Computed values

Experiment gives N2 (solid) a refractive index of 1.22 (at 488 nm, 60 K). At the HSE06+D3 level, elemental nitrogen (space group C222_1, orthorhombic) shows a strong-absorption onset (α = 10 μm⁻¹) of 10.67 eV, a reflectance (589 nm) of 2.144 %, a real refractive index (589 nm) of 1.343, an absorption index k at 589 nm of 0.000, a real refractive index (193 nm) of 1.418 and an absorption index k at 193 nm of 0.000.
At the HSE06 level, Fr2NiF6 (space group Fm-3m, cubic) shows a strong-absorption onset (α = 10 μm⁻¹) of 4.635 eV, a reflectance (589 nm) of 5.217 %, a real refractive index (589 nm) of 1.592, an absorption index k at 589 nm of 0.000, a real refractive index (193 nm) of 2.242 and an absorption index k at 193 nm of 1.016.
According to r2SCAN, calcite-type AlBO3 (space group R-3c) has a strong-absorption onset (α = 10 μm⁻¹) of 8.151 eV, a reflectance (589 nm) of 7.152 %, a real refractive index (589 nm) of 1.730 and an absorption index k at 589 nm of 0.000.
At the r²SCANh level, PbS2 (space group Pnnm) shows a strong-absorption onset (α = 10 μm⁻¹) of 1.905 eV, a reflectance (589 nm) of 30.62 %, a real refractive index (589 nm) of 3.230, an absorption index k at 589 nm of 0.855, a real refractive index (193 nm) of 1.853 and an absorption index k at 193 nm of 1.751.
According to r2SCAN, ordered K0.5Na0.5CuC2 (space group P4/mmm, tetragonal) has a strong-absorption onset (α = 10 μm⁻¹) of 2.178 eV, a reflectance (589 nm) of 22.25 %, a real refractive index (589 nm) of 2.736, an absorption index k at 589 nm of 0.344, a real refractive index (193 nm) of 1.493 and an absorption index k at 193 nm of 0.456.
At the r2SCAN level, BiSc3O6 (space group R-3, rhombohedral) (lattice fixed to that of YSc3O6) shows a strong-absorption onset (α = 10 μm⁻¹) of 4.244 eV, a reflectance (589 nm) of 15.32 %, a real refractive index (589 nm) of 2.286, an absorption index k at 589 nm of 0.000, a real refractive index (193 nm) of 2.567 and an absorption index k at 193 nm of 1.643.
According to rev-vdW-DF2, Pb5GeO8 (space group P-1, triclinic) (lattice fixed to that of SnPb5O8) has a strong-absorption onset (α = 10 μm⁻¹) of 2.351 eV, a reflectance (589 nm) of 25.69 %, a real refractive index (589 nm) of 3.055, an absorption index k at 589 nm of 0.052, a real refractive index (193 nm) of 1.492 and an absorption index k at 193 nm of 1.393.